Calculated properties

Task: estimate the r2SCAN result for orthorhombic KAu2PSe4 (I222, #23) (at 6 GPa) (remark: without LO-TO splitting).
Answer: highest optical phonon frequency at Γ 435 cm-1

Q: What does HSE06 with spin–orbit coupling give for Cu2SiTe2Se (Cmc21)?
A: The intrinsic electrical conductivity divided by the relaxation time at 600 K is 0.00090 ×10¹⁸ per Ω m s and the intrinsic electrical conductivity divided by the relaxation time at 900 K is 0.035 ×10¹⁸ per Ω m s.

Q: What does r2SCAN give for tetragonal Zr2Ir5AlB2 (P4/mbm, #127)?
A: The resistivity–mean free path product along the worst axis is 106 ×10⁻¹⁶ Ω m².

Q: What does PBEsol give for hexagonal ordered K2NaAs0.5Sb0.5 (P-6m2, #187) (remark: without LO-TO splitting)?
A: The highest optical phonon frequency at Γ is 170 cm-1.

Q: What does r2SCAN give for the (102) facet of tetragonal BaPr2ZnO5 (I4/mcm, #140) (Pr-terminated, with O beneath, from the bulk band edges) (remark: 4f levels left out)?
A: The E_vac − E_VBM is 4.23 eV.

Q: What does r2SCAN+rVV10 give for SiOF2 (P21)?
A: The energy separation between the two highest valence bands is 0.00 eV.

Task: estimate the HSE06 result for cubic ordered Sn0.5Ge0.5F3 (Fm-3m, #225).
Answer: calculated band gap 4.93 eV

Q: What does r2SCAN give for wurtzite-stannite Cu2CdGeS4?
A: The highest infrared-active longitudinal optical mode frequency is 396 cm-1.

Q: What does r2SCAN give for cubic Sr2Pd6Ge (Fm-3m, #225)?
A: The Im ε_inter at ħω = 0.5 eV is 62, the Im ε_inter at ħω = 0.75 eV is 44, the Im ε_inter at ħω = 1 eV is 37, the Im ε_inter at ħω = 1.25 eV is 28, the Im ε_inter at ħω = 1.5 eV is 18 and the Im ε_inter at ħω = 2 eV is 17.

Task: estimate the r2SCAN result for rhombohedral ZrMo6S8 (R-3, #148).
Answer: me* in the ab plane 2.5 m_e and electron effective mass along c 0.61 m_e

Q: What does r2SCAN+U give for triclinic Cu2NiO3 (P-1, #2)?
A: The net magnetic moment μ is 0.00 μB/atom.

Task: estimate the r2SCAN result for orthorhombic Ca2Ir3Ge4 (Cmce, #64).
Answer: electronic density of states N(EF) with SO coupling 0.52 per eV per atom

Q: What does r2SCAN give for monoclinic NaMnPaN3 (C2/m, #12)?
A: The electron density-of-states effective mass is 3.6 m_e, the conduction-band effective DOS at 300 K is 1.7e+20 cm⁻³, the energy separation to the next conduction band of the same spin is 0.41 eV, the hole eff. mass is 2.3 m_e, the valence-band density-of-states effective mass is 4.7 m_e and the effective density of states in the valence band at 300 K is 2.6e+20 cm⁻³.

Q: What does r2SCAN with spin–orbit coupling give for electrons in As2Se3 (R-3m) (remark: The undoped crystal's own electrons and holes change the coefficient by 10 μV/K or more up to 10¹⁸ per cm³ at 600 K and up to 10¹⁹ at 900 K, and the second set's often at heavier doping and lower temperature too. Those values hang on the gap, and on giving electrons and holes the same relaxation time. r2SCAN usually makes a gap too narrow. HSE06 gives these bands a gap of 0.74 eV)?
A: The maximum S²σ/τ at 300 K is 15 ×10¹⁰ W/(m K² s), the maximum S²σ/τ at 600 K is 52 ×10¹⁰ W/(m K² s) and the maximum S²σ/τ at 900 K is 95 ×10¹⁰ W/(m K² s).

Q: What does PBEsol give for Ru3CuGa4 (R-3m) (at 8 GPa)?
A: The cell volume per atom is 12.9 Å3/atom.

Q: What does r2SCAN give for Ag3SbS4 (I-42m) (remark: signs depend on the cell's orientation)?
A: The piezo constant e14 is -0.44 C m⁻² and the piezo constant e36 is -0.24 C m⁻².